First-principles data

At the DFT (PBEsol) level, GdIr3C (Pm-3m) shows a crystal density of 16.95 g/cm³, a nearest-neighbor distance averaged over all atoms of 2.264 Å, a cell length a of 4.181 Å and an average distance from Ir to its 2 nearest neighbors of 2.090 Å. According to evGW0@r2SCAN, post-perovskite magnesium metagermanate has an optical transition energy (median) of 13.79 eV. At the r2SCAN meta-GGA level, Cu4GaAl (C2/m) shows an ε$_{2}$^inter(0.5 eV) of 41, an ε$_{2}$^inter(0.75 eV) of 34, an ε$_{2}$^inter(1 eV) of 21, an ε$_{2}$^inter(1.25 eV) of 15, an ε$_{2}$^inter(1.5 eV) of 13 and an ε$_{2}$^inter(2 eV) of 14. At the vdW-DF3-opt1 level, In6CN2 (C2/m) shows a density of electronic states g(E) within roughly 0.2 eV on either side of the Fermi level of 0.238 states/eV per atom. At the r2SCAN+rVV10 level, Sc$_{2}$SbTe (R$\bar{3}$m) shows a crystal density of 5.59 g/cm³, an energy above the lowest-energy combination of other phases of 34 meV per atom, a cohesive energy E$_{c}$ of 4.68 eV per atom and a density of states at the Fermi energy of 0.52 per eV per atom. At the r2SCAN+U level, a (111)-oriented surface of barium manganese tantalum oxide (Ba$_{4}$MnTaO$_{8}$) (Cmmm) (top layer O, then 2 Ba, from the bulk band edges) shows a surface ionization potential (IP) of 2.74 eV. According to r2SCAN meta-GGA, intermetallic Sc$_{2}$Zn (Pnma) has a mean atomic volume of 20.4 Å³ per atom. According to r2SCAN meta-GGA, zirconium lead oxide (Zr$_{6}$Pb$_{2}$O) (P4/mnc) has a shortest Zr–O bond length of 2.25 Å and a shortest Zr–Pb bond length of 3.08 Å. According to r2SCAN+rVV10 and r2SCAN, silver indium gallium selenide (Ag$_{2}$InGaSe$_{4}$) (I$\bar{4}$) has a Fröhlich coupling constant α for electrons of 0.227, a binding energy of the electron polaron of 5.5 meV, a polaron-renormalized electron effective mass of 0.084 m₀, an α$_{h}$ of 0.517, a binding energy of the hole polaron of 12 meV and an effective LO phonon energy ħω_LO of 24 meV. At the r2SCAN+rVV10 level, amorphous Si79H21 at 2.191 g/cm³ (remark: a learned potential made the glass; this method failed its lab check; its conductivities tend to be low) shows a κ$_{AF}$ at 300 K of 0.623 W/mK and a 300 K thermal diffusivity of 0.360 mm²/s. At the r2SCAN meta-GGA level, KRaGdWO$_{6}$ (F$\bar{4}$3m) shows an onset of opposite-spin states below the top of the valence band of 0.01 eV and an E$_{CBM}$(opposite spin) − E$_{CBM}$ of 0.15 eV. According to r2SCAN+rVV10, Pnma NiGe(001) grown on R$\bar{3}$c LaAlO$_{3}$(01$\bar{1}$2) has a shortest interfacial contact distance of 1.84 Å. According to r2SCAN+U+rVV10, KCu2HfBr8 (P-1) has a 3p orbital population per K atom (occupied states) of 6.0, a K 3p-band center vs. VBM (occupied states) of -12.69 eV, a 3d orbital population per Cu atom (occupied states) of 9.7, a Cu 3d-band center vs. VBM (occupied states) of -2.56 eV, a 5d orbital population per Hf atom (occupied states) of 2.5 and a 4p orbital population per Br atom (occupied states) of 5.4. At the r2SCAN meta-GGA level, the interface between Mo$_{3}$Ge and SiGe(110) shows a γ$_{int}$ of 1.29 J m⁻². According to r2SCAN meta-GGA, intermetallic V$_{2}$W$_{3}$Mo$_{3}$ (Immm) (remark: metallic, and in good metals electrons carry most of the heat) has a B/G of 2.33, a longitudinal elastic wave velocity (v$_{l}$) of 5.74 km s⁻¹, a transverse sound velocity of 3.00 km s⁻¹, a mean sound speed of 3.36 km s⁻¹, a Debye temperature T$_{D}$ of 404 K and a minimum lattice thermal conductivity of 1.1 W/mK. At the r2SCAN+SOC level, intermetallic Zr$_{2}$CoAl$_{3}$ (R$\bar{3}$m) shows an orbital contribution to the Co magnetic moment with spins oriented along [0.50 1 −0.32] of 0.077 μ_B, a m$_{orb}$(Zr) for M ∥ a of 0.000 μ_B and a m$_{orb}$(Co) for M ∥ a of 0.078 μ_B. According to a search for surface states (r2SCAN), lanthanum copper selenide (LaCuSe$_{2}$) (P2$_{1}$/c) has a theoretical energy depth to which empty surface states extend into the bandgap of 0.00 eV, a theoretical extent of occupied surface states into the band gap of 0.02 eV and a theoretical portion of the bandgap spanned by surface states of 0.02 eV. At the r2SCAN meta-GGA level, the Sr$_\text{Ca}$ defect in titanite-type CaGe$_{2}$O$_{5}$ (C2/c) (substitution level 1/4) shows a cell length a of 6.592 Å, a unit-cell edge length b of 8.839 Å, a c-axis length of 6.898 Å, an average bond length at the dopant site (7 nearest neighbors) of 2.513 Å and a change in average atomic volume of 1.358 %. At the r2SCAN meta-GGA level, intermetallic Ti$_{4}$NbIn$_{3}$ (I4/mmm) shows an intraband plasma frequency of 1.96 eV, a square root of the mean-square Fermi velocity of 2.37 ×10⁵ m/s, a resistivity–mean free path product (ρλ) of 31.3 ×10⁻¹⁶ Ω m², a plasma frequency along the direction where it is lowest of 1.48 eV, a largest intraband plasma frequency of 2.15 eV and a ρ × λ (best axis) of 26.1 ×10⁻¹⁶ Ω m². At the r2SCAN meta-GGA level, palladium bismuth telluride (Pd$_{6}$BiTe) (P4/mmm) shows a lightness in the CIE L*a*b* color space of 83, a CIELAB a* of 0.00, a b* value of 3 and a CIELAB chroma C* of 3. At the vdW-DF2 level, barium sulfide (BaS$_{6}$) (C2/c) shows an electron effective mass m* of 1.01 m₀. At the r2SCAN+U level, Li$_{4}$Mn$_{2}$(CO$_{3}$)$_{3}$(O$_{2}$)$_{3}$ (R3c) shows a max. atomic moment of 2.62 μ_B, a saturation magnetisation μ_0M_s of 0.00 T and a FM stabilisation energy against the most favourable competing order of -45 meV per magnetic atom. At the r2SCAN+rVV10 level, silver technetium iodide (Ag$_{2}$TcI$_{6}$) (R$\bar{3}$) shows an in-plane (ab) hole effective mass of 1.6 m₀ and a m*$_{h}$,∥c of 1.9 m₀. According to r2SCAN meta-GGA, Ni8RhTe8 (Fm-3m) has an ε$_{2}$^inter(0.5 eV) of 68, an ε$_{2}$^inter(0.75 eV) of 35, an ε$_{2}$^inter(1 eV) of 23, an ε$_{2}$^inter(1.25 eV) of 16, an ε$_{2}$^inter(1.5 eV) of 18 and an ε$_{2}$^inter(2 eV) of 18.